Calculations on Sr2Cu(BO3)2 (C2/m) (at 600 K) with r2SCAN meta-GGA yield a 50% thermal conductivity accumulation frequency of 80 1/cm and a 90% thermal conductivity accumulation frequency of 303 1/cm.

With r2SCAN meta-GGA, we obtain for Sr$_{3}$BiO$_{3}$Cl$_{3}$ (Pnma) (at 300 K) a 50% thermal conductivity accumulation frequency of 32 1/cm and a 90% thermal conductivity accumulation frequency of 138 1/cm.

With r2SCAN meta-GGA, we obtain for CuInSiS$_{4}$ (I$\bar{4}$) (at 600 K) a 50% thermal conductivity accumulation frequency of 36 1/cm and a 90% thermal conductivity accumulation frequency of 63 1/cm.

With r2SCAN meta-GGA, we obtain for ordered Hf$_{0.5}$Zr$_{0.5}$O$_{2}$ (P$\bar{1}$) (at 600 K) a 50% thermal conductivity accumulation frequency of 83 1/cm and a 90% thermal conductivity accumulation frequency of 383 1/cm.

With r2SCAN meta-GGA, we obtain for rubidium hexafluorogermanate (Rb$_{2}$GeF$_{6}$) (P$\bar{3}$m1) (at 300 K) a 50% thermal conductivity accumulation frequency of 54 1/cm and a 90% thermal conductivity accumulation frequency of 339 1/cm.

Calculations on Mg$_{2}$ZnSe$_{2}$S (Cmc2$_{1}$) (at 300 K) with r2SCAN meta-GGA yield a 50% thermal conductivity accumulation frequency of 43 1/cm and a 90% thermal conductivity accumulation frequency of 94 1/cm.

Calculations on silver(I) tellurate (Ag$_{2}$TeO$_{4}$) (C2/m) (at 300 K) with r2SCAN meta-GGA yield a 50% thermal conductivity accumulation frequency of 90 1/cm and a 90% thermal conductivity accumulation frequency of 297 1/cm.

With r²SCAN+rVV10, we obtain for copper(II) hexafluoroantimonate (CuSb$_{2}$F$_{12}$) (P$\bar{1}$) (at 300 K) a 50% thermal conductivity accumulation frequency of 46 1/cm and a 90% thermal conductivity accumulation frequency of 199 1/cm.

Calculations on Cs$_{2}$NaGaF$_{6}$ (R$\bar{3}$m) (at 300 K) with r2SCAN meta-GGA yield a 50% thermal conductivity accumulation frequency of 35 1/cm and a 90% thermal conductivity accumulation frequency of 84 1/cm.

Calculations on Nb$_{2}$NiRuSn$_{2}$ (I$\bar{4}$2d) (at 600 K) with r2SCAN meta-GGA yield a 50% thermal conductivity accumulation frequency of 68 1/cm and a 90% thermal conductivity accumulation frequency of 166 1/cm.

With r²SCAN+rVV10, we obtain for Sn$_{5}$O$_{6}$ (P2$_{1}$/c) (at 300 K) a 50% thermal conductivity accumulation frequency of 41 1/cm and a 90% thermal conductivity accumulation frequency of 151 1/cm.

With r2SCAN meta-GGA, we obtain for Gd(SeO$_{3}$)Cl (Pnma) (at 300 K) a 50% thermal conductivity accumulation frequency of 42 1/cm and a 90% thermal conductivity accumulation frequency of 154 1/cm.

With r2SCAN meta-GGA, we obtain for Zn$_{3}$MnSe$_{4}$ (I$\bar{4}$2m) (at 600 K) a 50% thermal conductivity accumulation frequency of 37 1/cm and a 90% thermal conductivity accumulation frequency of 99 1/cm.

Calculations on rhombohedral yttrium oxide fluoride (at 600 K) with r2SCAN meta-GGA yield a 50% thermal conductivity accumulation frequency of 88 1/cm and a 90% thermal conductivity accumulation frequency of 256 1/cm.

Calculations on zincblende beryllia (at 300 K) with r2SCAN meta-GGA yield a 50% thermal conductivity accumulation frequency of 385 1/cm and a 90% thermal conductivity accumulation frequency of 559 1/cm.

Calculations on As2Se2S (C2/m) (at 300 K) with r²SCAN+rVV10 yield a 50% thermal conductivity accumulation frequency of 43 1/cm and a 90% thermal conductivity accumulation frequency of 98 1/cm.

With r²SCAN+U, we obtain for CaNiSi$_{2}$O$_{6}$ (C2/c) (at 300 K) a 50% thermal conductivity accumulation frequency of 90 1/cm and a 90% thermal conductivity accumulation frequency of 268 1/cm.

Calculations on Sr$_{2}$ZnAs$_{2}$ (Cmc2$_{1}$) (at 600 K) with r²SCAN+rVV10 yield a 50% thermal conductivity accumulation frequency of 42 1/cm and a 90% thermal conductivity accumulation frequency of 126 1/cm.

Calculations on BaSrMgTe3 (Pnma, no. 62) (calculated at 300 K) with r²SCAN+rVV10 yield a 50% thermal conductivity accumulation frequency of 36 1/cm and a 90% thermal conductivity accumulation frequency of 87 1/cm.

With r2SCAN meta-GGA, we obtain for Na$_{3}$BiMg$_{2}$O$_{6}$ (C2/m) (at 300 K) a 50% thermal conductivity accumulation frequency of 80 1/cm and a 90% thermal conductivity accumulation frequency of 245 1/cm.

With r²SCAN+rVV10, we obtain for Rb$_{6}$O$_{2}$Se (P31m) (at 300 K) a 50% thermal conductivity accumulation frequency of 25 1/cm and a 90% thermal conductivity accumulation frequency of 77 1/cm.

With r2SCAN meta-GGA, we obtain for Sr$_{3}$In(BO$_{3}$)$_{3}$ (R$\bar{3}$) (at 300 K) a 50% thermal conductivity accumulation frequency of 52 1/cm and a 90% thermal conductivity accumulation frequency of 139 1/cm.

Calculations on dirubidium trisulfide (Rb$_{2}$S$_{3}$) (Cmc2$_{1}$) (at 300 K) with r²SCAN+rVV10 yield a 50% thermal conductivity accumulation frequency of 31 1/cm and a 90% thermal conductivity accumulation frequency of 68 1/cm.

With r2SCAN meta-GGA, we obtain for diamond-cubic Ge (Fd-3m) (at 300 K) a 50% thermal conductivity accumulation frequency of 55 1/cm and a 90% thermal conductivity accumulation frequency of 139 1/cm.